Simulation summary

compound, space group, theory, result
Sn₃Pb₃C₄Ge₂, Pmm2, PBEsol, volume of the unit cell (Z = 1) 251.8 Å³; volume per atom 20.99 Å³
Na₃NpF₈, I4/mmm, r2SCAN, volume of the unit cell (24 atoms) 312.7 Å³; volume per atom 13.03 Å³
Ba₂NbSnO₆, P4/mmm, PBEsol, cell volume V (10 atoms) 143.1 Å³
YNi₂B₂C, I4/mmm, AM05, volume of the conventional unit cell (12 atoms) 126.3 Å³
Pt₂Ge, P6₃/mmc, PET-OMat-S (machine-learned potential), cell volume (6 atoms) 96.05 Å³; volume per atom 16.01 Å³
Ti₃Co₃RuAl, C222₁, r2SCAN, cell volume 422.9 Å³; number of atoms in the cell 32
SrCaNi₂Ag₂Si₄, C222, HISS, volume of the unit cell (20 atoms) 350.9 Å³
CaAs₂O₆, P3̄1m, PBE+D3, conventional cell volume (Z = 1) 108.7 Å³
PbHg₅S₂Te₄, P3m1, N12, unit-cell volume 403.0 Å³; number of formula units Z 1
SiGe, P4₃22, PBEsol, unit cell volume 171.5 Å³; number of formula units Z 4; volume per atom 21.44 Å³
CaNi₃₁, I4/mmm, r2SCAN, volume of the unit cell 697.0 Å³; number of atoms in the cell 64
TiSn2O6, P42/mnm, r2SCAN, unit cell volume 207.5 Å³; number of atoms in the cell 18
VO2, Fm-3m, r2SCAN, volume of the unit cell (12 atoms) 104.6 Å³; volume per atom 8.713 Å³
In₆AlGa₃P₁₀, Pm, PBEsol, cell volume V 465.2 Å³; number of atoms in the cell 20
Al₄SeS₃, P6₃/mmc, r²SCAN+rVV10, unit cell volume (32 atoms) 725.8 Å³
W3TiC2Ge2, P3m1, HSE06, unit cell volume (Z = 1) 104.9 Å³; volume per atom 13.11 Å³
Ba₂Mg₁₅Zn₂, R3̄m, r2SCAN, unit-cell volume (hexagonal axes) 1456 Å³; number of atoms in the cell 57
SrCuO₂, Cmmm, PBEsol, unit cell volume (Z = 4) 208.8 Å³
CuBiO4, I-4, WC, unit cell volume (Z = 2) 167.8 Å³; volume per atom 13.98 Å³
Al₄In₂PSb₅, Aem2, PBEsol, volume of the unit cell (Z = 4) 1405 Å³
NaLi₃H₄, Pmmm, SevenNet-0+D3(BJ) (machine-learned potential), cell volume 68.48 Å³; number of formula units Z 1
Zr₂Ni₆Cu, C2/m, r2SCAN, conventional cell volume (Z = 2) 230.0 Å³
wurtzite CdSe, P63mc, r²SCAN+rVV10, cell volume V (Z = 2) 113.6 Å³
Mn₃Al₃Si₂Ge, Fmm2, PBEsol, unit cell volume 438.7 Å³; number of atoms in the cell 36